According to DFT-PBEsol, RbZn₂BO₃Cl₂ (space group R32, #155) (under 3 GPa pressure) has a lowest optical phonon frequency at Γ (imaginary shown as negative) of 26.50 cm-1, a mean high-frequency relative permittivity of 2.689, a direction-averaged n(0) of 1.640 and a Δn (ne − no) of -0.027. According to DFT-PBEsol, AgRhS2 (space group R-3m) has a cell volume per atom of 18.8 Å³/atom. According to DFT (r2SCAN), V₂CrPtN (space group P4/mmm, #123) has a bulk resistivity times mean free path along the axis where the product is largest of 11.5 ×10⁻¹⁶ Ω m² and a spin polarization of the current of 10 %. According to r²SCAN with HSE06 band edges, an As vacancy (VAs) in MgCdSi₂As₄ (space group I4̄, #82) (under the most favorable growth conditions for the defect) has a charge-state +3 formation energy (EF at the VB maximum) of 1.99 eV, a charge-state +2 formation energy (EF at the VB maximum) of 2.01 eV, a charge-state +1 formation energy (EF at the VB maximum) of 2.08 eV, a charge-state 0 formation energy (EF at the VB maximum) of 2.73 eV, a charge-state -1 formation energy (EF at the VB maximum) of 3.53 eV and a charge-state -2 formation energy (EF at the VB maximum) of 5.39 eV. According to DFT (r2SCAN), Ba2In2Sn (space group C2/m) has a mean Bader charge on barium atoms of 1.21 e, a mean Bader charge on indium atoms of -0.70 e and a mean Bader charge on tin atoms of -1.02 e. According to hybrid DFT (HSE06), InSn₂ (space group Fmmm, #69) (remark: without LO-TO splitting) has a highest Γ-point phonon frequency of 98 cm-1. At the DFT (r2SCAN) level, RbS2AtO8 (space group C2/m) shows an E above hull of 0.0 meV atom⁻¹, a crystal density of 3.77 g/cm^3 and an E_form (SOC) of -1.366 eV atom⁻¹. According to r²SCAN+U, CsV2P5O16 (space group Pc) has an effective DOS Nv (T = 300 K) of 5.6e+20 cm^-3, an energy offset ΔE to the next same-spin valence band of 0.00 eV and an energy separation between the spin-up and spin-down valence-band maxima of 1.76 eV. At the r²SCAN+rVV10 level, amorphous Si50K30P12Na8 oxide (remark: a learned potential made the glass) shows a harmonic lattice specific heat CV at 100 K of 0.345 J/(g K), a harmonic lattice specific heat CV at 150 K of 0.480 J/(g K), a harmonic lattice specific heat CV at 200 K of 0.586 J/(g K), a harmonic lattice specific heat CV at 250 K of 0.672 J/(g K), a harmonic lattice specific heat CV at room temperature of 0.743 J/(g K) and a harmonic lattice specific heat CV at 400 K of 0.850 J/(g K). At the DFT (r2SCAN) level, alpha-nickel(II) sulfide shows a mean Bader charge on nickel atoms of 0.81 e and a mean Bader charge on sulfur atoms of -0.81 e. According to hybrid DFT (HSE06), Ca₂ErTaO₆ (space group Pc, #7) has a high-frequency dielectric constant of 3.73, a lowest optical phonon frequency ω_opt(Γ) of 68 cm-1 and a maximum zone-center phonon frequency with LO-TO splitting of 766 cm-1. According to DFT-PBEsol, In₃Ti₃AlAs₇ (space group R3m, #160) has a theoretical energy band gap of 0.00 eV. According to DFT (r2SCAN), the 99Ru Mössbauer spectrum of MnRu₂Zn (space group P4/mmm, #123) has a δ(Ru) relative to metallic Ru of -0.26 mm/s, a nuclear quadrupole coupling constant of ruthenium of -0.11 mm/s, a principal EFG component Vzz at the Ru site of -1.45 ×10²¹ V/m² and an asymmetry parameter η of the Ru EFG tensor of 0.00. According to PET-OMat-S (machine-learned potential), InGaSbAs (space group Cm, #8) has a cell volume per atom of 29.9 Å³/atom. At the r²SCAN+rVV10 level, C₁₂H₈N₂O₄S (space group C2/c, #15) shows a C–H nearest-neighbor distance of 1.08 Å, an O–N nearest-neighbor distance of 1.23 Å, a closest C–C contact distance of 1.38 Å and a C–S nearest-neighbor distance of 1.76 Å. At the DFT (r2SCAN) level, half-Heusler HfRhSb shows a square root of the per-axis mean-square displacement (MSD) of Hf at 298 K of 0.061 Å, a square root of the per-axis mean-square displacement (MSD) of Rh at 298 K of 0.063 Å and a square root of the per-axis mean-square displacement (MSD) of Sb at 298 K of 0.063 Å. At the r²SCAN+SOC level, Ca4AuAg2 (space group R-3m) shows a density of states N(E) averaged over approximately EF ± 0.4 eV of 0.638 states/eV per atom. According to r²SCAN+rVV10, amorphous aluminum titanium hafnium oxide (Ti/(Al+Ti+Hf) = 0.14, Hf/(Al+Ti+Hf) = 0.09) (remark: a learned potential made the glass) has a κ_min (Cahill-Pohl, 300 K) of 1.4 W/mK, a high-temperature k_min from the Cahill model of 1.7 W/mK, a longitudinal speed of sound of 7.32 km/s and a shear sound velocity of 3.93 km/s. According to DFT (r2SCAN), HoIrCu (space group Imma, #74) has a crystal density of 13.96 g/cm^3, an energy above the convex hull of competing phases of -11 meV atom⁻¹ and a DOS at the Fermi level of 0.46 per eV per atom. According to DFT (r2SCAN), TiP (titanium phosphide) (space group P6₃/mmc, #194) has a 450 nm reflectance of 42 %, a 550 nm reflectance of 46 %, a 633 nm reflectance of 42 % and a 650 nm reflectance of 42 %. According to DFT (r2SCAN), NiTa₂O₆ (nickel tantalate) (space group P4₂/mnm, #136) has a shear modulus of elasticity of 95 GPa and a Young's modulus E of 247 GPa. According to r²SCAN+U, La2Ni2O5 (space group C2/c) (at 300 K) has a single-grain lattice thermal conductivity κl (a axis, 100 nm grain) of 2.6 W/mK, an intragranular κ_lat along the b axis (grain size 100 nm) of 1.8 W/mK and a c-axis κph within one 100 nm crystallite of 2.4 W/mK. According to DFT (r2SCAN), Li2AlB5O10 (space group P21/c) has an electron DOS effective mass of 0.62 m0, an electron effective density of states (Nc) at room temperature of 1.2e+19 cm^-3, a splitting between the lowest and second-lowest conduction bands of 0.30 eV, a valence-band hole effective mass of 9.2 m0, a hole DOS effective mass of 8.2 m0 and an effective DOS Nv (T = 300 K) of 5.9e+20 cm^-3. At the r²SCAN + spin-orbit coupling level, Fr2SiCl6 (space group Fm-3m) shows a split-off energy Δso of 0.068 eV, a spin-splitting energy ΔE (VB) of 0.00 meV, a VB spin-splitting coefficient α of 0.00 eV Å, a spin splitting ΔCB of 0.00 meV and a k-linear conduction-band spin-splitting coefficient of 0.00 eV Å. According to DFT (r2SCAN), Na₂Pd₃O₄(011) surface (space group Immm, #71) (top layer half a layer of Pd, then O, from the bulk band edges) has a surface electron affinity χ of 3.47 eV. According to DFT (r2SCAN), CaAl₂O₄ (monocalcium aluminate) (space group P2₁, #4) has a max. longitudinal piezo coefficient e of 0.95 C m⁻², a highest longitudinal piezoelectric charge constant d of 7.1 pC/N, a max. shear d coefficient of 6.7 pC/N, a magnitude of dh of 5.7 pC/N, an effective g33 along the optimum direction of 73.8 mV m/N and a square of the maximum thickness-mode electromechanical coupling factor of 6.2 %. According to r²SCAN + spin-orbit coupling, electrons in Pr2O2Se (space group P-3m1) has an absolute Seebeck coefficient S(T = 900 K) at doping level N = 1e+18 cm⁻³ of -640 μV K⁻¹, an absolute Seebeck coefficient S(T = 900 K) at doping level N = 1e+19 cm⁻³ of -442 μV K⁻¹, an absolute Seebeck coefficient S(T = 900 K) at doping level N = 1e+20 cm⁻³ of -249 μV K⁻¹ and an absolute Seebeck coefficient S(T = 900 K) at doping level N = 1e+21 cm⁻³ of -94 μV K⁻¹. According to r²SCAN+rVV10 with HSE06 band edges, a Te vacancy (VTe) in CdZn₂Te₃ (space group Cc, #9) (4a site (0.13, 0.26, 0.87), most favorable growth conditions for the defect) (remark: further charges may be stable) has a charge-state -4 formation energy (EF at the VB maximum) of 9.78 eV. At the DFT (r2SCAN) level, Sc₆Sb₂AsSe₃ (space group C2/m, #12) shows a n(As 4s) per atom summed over filled states of 1.6, an occupied As 4s band center relative to the Fermi level of -11.70 eV, a n(As 4p) per atom summed over filled states of 4.1, an occupied As 4p band center relative to the Fermi level of -3.54 eV, a n(Se 4p) per atom summed over filled states of 4.8 and an occupied Se 4p band center relative to the Fermi level of -4.97 eV. According to r²SCAN + spin-orbit coupling, Ca₄SbNSe (space group Cmcm, #63) has a split-off energy Δso of 0.28 eV, a spin-splitting energy ΔE (VB) of 0.00 meV, a VB spin-splitting coefficient α of 0.00 eV Å, a spin splitting ΔCB of 0.00 meV and a k-linear conduction-band spin-splitting coefficient of 0.00 eV Å. According to DFT (r2SCAN), YPdGa₅ (space group P4/mmm, #123) has a N(EF) of 0.34 per eV per atom. According to DFT (r2SCAN), La₅Pt₄Au (space group Immm, #71) has a n(Au 5d) per atom summed over filled states of 9.5 and an occupied Au 5d band center relative to the Fermi level of -5.24 eV.